W₂TiCr₂N₅ in P3m1, #156 / HSE (remark: another spin order may be lower) / net magnetic moment 3.25 μB/formula unit
Bi₃Pd₃Y in Cmc2₁, #36 / r²SCAN+rVV10 / net magnetic moment 0.00 μB/formula unit
W₂Zn₃Pb₃O₁₂ in Ia-3d, #230 / r²SCAN+U / net magnetic moment 0.00 μB/formula unit
Ru₂MnSe₅ in P2₁, #4 / r²SCAN+rVV10 / net magnetic moment 0.00 μB/formula unit